Calculated properties

DFT (r2SCAN) gives S2 Sc4 Se3 (space group C2/m) a worst-axis resistivity scaling figure of merit ρ0 × λ of 26.6 ×10⁻¹⁶ Ω m².